Task: estimate the PBEsol result for LaIrCoSi2 (space group I-4m2).
Answer: unit cell volume (Z = 2) 165.0 Å³